DFT results

GGA-PBEsol gives a Na2PdSe2(100) slab (No. 36) (5.5 Å film) an average distance from each atom to its closest neighbor of 2.593 Å, a z_max − z_min of the slab's atomic positions of 3.910 Å and a shortest nearest-neighbor distance of 2.365 Å.